When NaSr2NI2 (space group #164) is calculated with r2SCAN, the unit cell volume is 342.8 Å³ and the number of formula units Z is 2.

We ran r2SCAN+rVV10 on C16H14BaO8 (space group #15) and found that its unit cell volume (Z = 4) is 1629 Å³.

When YPt2Ga2 (space group #139) is calculated with PBE, the unit cell volume is 190.1 Å³ and the number of atoms in the cell is 10.

When Ca3SnTi2O9 (space group #65) is calculated with LDA+U, the unit cell volume is 354.7 Å³ and the number of atoms in the cell is 30.

We ran PBE on Ru2GeSi (space group #225) and found that its unit cell volume is 213.5 Å³ and its number of formula units Z is 4.

We ran r2SCAN on Y3Al (space group #194) and found that its unit cell volume (8 atoms) is 220.8 Å³.

When ZrN (space group #194) is calculated with PET-OMAD-S (machine-learned potential), the unit cell volume is 49.01 Å³, the number of atoms in the cell is 4 and the volume per atom is 12.25 Å³.

When Ta2NbC3 (space group #71) is calculated with SG4, the unit cell volume is 131.4 Å³ and the number of atoms in the cell is 12.

When Fe2Pt3Co (space group #12) is calculated with r2SCAN+rVV10, the unit cell volume (12 atoms) is 163.7 Å³.

We ran SevenNet-0 (machine-learned potential) on V2CGe (space group #160) and found that its unit cell volume (hexagonal axes, 12 atoms) is 143.8 Å³ and its volume per atom is 11.98 Å³.

When Ni2SiO4 (space group Fd-3m) is calculated with r2SCAN+rVV10, the unit cell volume is 515.8 Å³ and the number of formula units Z is 8.

We ran PET-OMat-S (machine-learned potential) on alpha-Ti and found that its unit cell volume (2 atoms) is 34.66 Å³.